Computed values

compound; space group; method; conventional cell volume (Z = 4) [Å³]
FeZnSi2O6; C2/c; PBE+U; 468.8